actinium beryllium oxide Ac4Be3O9 (space group P21, #4); r2SCAN; E_compound − E_competing phases: 32 meV atom⁻¹
LiFe3Ni3SiP3 (space group P-6m2); r2SCAN; E_compound − E_competing phases: 18 meV atom⁻¹; DOS at EF: 0.46 per eV per atom
scandium niobium oxide Sc2NbO5 (space group P21/c, #14); r2SCAN; E_compound − E_competing phases: 85 meV atom⁻¹; E_coh: 6.98 eV per atom
BeGeN2 (space group P-4m2, #115); r2SCAN; E_compound − E_competing phases: -158 meV atom⁻¹
Zn2LiBO4 (space group Pmn21, #31); r2SCAN; E_compound − E_competing phases: 17 meV atom⁻¹
intermetallic Au4Pb3 (space group Cmcm, #63); r2SCAN (remark: with spin-orbit coupling); E_compound − E_competing phases: 44 meV atom⁻¹
Al7Sb3Te7 (space group R3, #146); r2SCAN+rVV10 (remark: with spin-orbit coupling); E_compound − E_competing phases: 51 meV atom⁻¹
HfZrSnO6 (space group P21/c); r2SCAN+rVV10; E_compound − E_competing phases: 22 meV atom⁻¹